DFT results

At the r²SCAN level, Ba8AgGa2 [C2/m] shows a net moment of 0.25 μB/formula unit.
At the r2SCAN+U level, LiFeAsO₄ [Imma, no. 74] shows a net moment of 0.00 μB/formula unit.
At the r²SCAN level, YFePd₆ [P4/mmm, no. 123] shows a net moment of 4.36 μB/formula unit.
At the LDA (VWN) level, D03 Fe₃Si shows a net moment of 4.85 μB/formula unit.
At the r2SCAN+U level, Cs₃Mo₃(PO₄)(SO₄)₅ [P1, no. 1] (remark: the magnetic order is undecided) shows a net moment of 8.00 μB/formula unit.
According to r2SCAN+rVV10, Sr₆Sb₃O₂ [I4/mmm, no. 139] has a net moment of 0.00 μB/formula unit.
According to HSE, Pd2FeNiO4 [C2/m] (remark: another spin order may be lower) has a net moment of 2.49 μB/formula unit.
According to r2SCAN+rVV10, Cs₃Ta₂Ni₃S₈ [C2, no. 5] has a net moment of 3.00 μB/formula unit.